Calculated properties

- NbPtS4 [P2/m]: PBE+D3(BJ) unit cell volume (6 atoms) 113.2 Å³
- Ga3BP4 [Pmm2]: DFT (LDA) unit cell volume (8 atoms) 138.7 Å³
- TiNbB2 [Pm]: DFT-PBEsol unit cell volume 43.19 Å³, number of formula units Z 1
- CrRuO5 [P4/n]: HSE06+D3 unit cell volume (14 atoms) 156.5 Å³, volume per atom 11.18 Å³
- YCo2Mg3 [P6/mmm]: MACE-MPA-0 (machine-learned potential) unit cell volume (6 atoms) 113.0 Å³
- CsTl2VBr8 [P2/m]: r2SCAN+rVV10 unit cell volume 391.8 Å³, number of formula units Z 1
- InGa3Al2AsSb5 [P1]: hybrid DFT (HSE06) unit cell volume 346.7 Å³, number of atoms in the cell 12
- wurtzite CdS [P6_3mc]: r2SCAN+D3(BJ) unit cell volume (4 atoms) 100.4 Å³
- TiInC [Cmcm]: DFT (r2SCAN) unit cell volume 185.4 Å³, number of formula units Z 4, volume per atom 15.45 Å³
- chalcopyrite CuGaTe2: PBE0 unit cell volume 441.0 Å³, number of formula units Z 4
- MgMnCu2N [P4/mmm]: MACE-MPA-0 (machine-learned potential) (remark: not the ground state) unit cell volume 62.73 Å³, number of formula units Z 1
- Zr2N2Te [Immm]: DFT-PBEsol unit cell volume 192.2 Å³, number of atoms in the cell 10
- CsNa2Au3P2 [R-3m]: optB86b-vdW unit cell volume (hexagonal axes) 587.5 Å³, number of formula units Z 3, volume per atom 24.48 Å³
- Y5Sc4In4 [I4/m]: DFT-PBEsol unit cell volume 681.0 Å³, number of atoms in the cell 26
- TaTiMoPt [I4/mmm]: PET-OMAD-S (machine-learned potential) unit cell volume (Z = 4) 253.8 Å³, volume per atom 15.87 Å³
- CuInS2 [Pmn2_1]: DFT-PBE unit cell volume 176.0 Å³, number of atoms in the cell 8
- HgAu2GeSe3S [Cm]: HSE06+D3 unit cell volume 379.0 Å³, number of formula units Z 2
- PaN [P6_3mc]: rev-vdW-DF2 unit cell volume (4 atoms) 72.98 Å³
- Sc3GeTe [P4/nmm]: DFT (r2SCAN) unit cell volume 224.6 Å³, number of atoms in the cell 10
- KSnF3 [R3c]: PBE0 unit cell volume (hexagonal axes, 30 atoms) 650.1 Å³
- Hg3O2Cl2 [P2_1/c]: r2SCAN+rVV10 unit cell volume (14 atoms) 296.2 Å³
- Ti4Bi3Sb [R3]: PET-MAD-S 1.6 (machine-learned potential) unit cell volume (hexagonal axes, 24 atoms) 510.5 Å³
- WCrB8 [C2/m]: PET-OMat-S (machine-learned potential) unit cell volume (Z = 2) 161.1 Å³
- antifluorite Na2S [Fm-3m]: revPBE unit cell volume (Z = 4) 294.6 Å³